Computed values

Calculations on rhombohedral Mn₂Rb₇I₁₁ (R3) with r²SCAN+U+rVV10 (remark: the magnetic order is undecided) yield a total magnetic moment of 0.00 μB per formula unit. With r²SCAN, we obtain for cubic AlMn₈Ti₆Hf (Pm3̄m) a total magnetic moment of 12.56 μB per formula unit. With HSE06+D3, we obtain for tetragonal bismuth oxyiodide a net moment per formula unit of 0.00 μB. Calculations on tetragonal RuCoCsAs₂ (I4̄m2) with r²SCAN yield a total spin moment of 0.00 μB per formula unit. With r²SCAN, we obtain for orthorhombic FeV₃Sr₆O₁₄ (Amm2) (remark: another spin order may be lower) a total spin moment per formula unit of 6.86 μB. Calculations on trigonal Mo₂VCsO₈ (P3̄m1) with DFT-LDA (remark: other calculations of this phase find no net moment) yield a magnetic moment of 2.00 μB per formula unit. With r²SCAN, we obtain for GdAsO4 (I41/amd) (remark: other calculations of this phase find no net moment) a total magnetic moment per formula unit of 7.00 μB. With r²SCAN, we obtain for trigonal Sn₇Pd₃Sb₂ (P3̄m1) a total magnetic moment of 0.00 μB/formula unit. With r²SCAN+U, we obtain for monoclinic Mo₃GdBaKO₁₂ (C2) (remark: the magnetic order is undecided) a magnetic moment per formula unit of 0.00 μB. Calculations on orthorhombic ZnSbF₇ (Imma) with r²SCAN+rVV10 yield a total spin moment per formula unit of 0.00 μB. With r²SCAN, we obtain for triclinic V₂Se₃ (P1̄) a magnetic moment of 4.0 μB per formula unit. With GGA-PBEsol, we obtain for rhombohedral DyRbO₂ (R3̄m) (remark: other calculations of this phase find no net moment) a magnetic moment of 5.0 μB per formula unit.